Simulation summary

Within r²SCAN, Zn₃PtNi (space group No. 15) is found to have an interband ε2 (0.5 eV) of 67, an interband ε2 (0.75 eV) of 35, an interband ε2 (1 eV) of 24, an interband ε2 (1.25 eV) of 19, an interband ε2 (1.5 eV) of 18 and an interband ε2 (2 eV) of 16.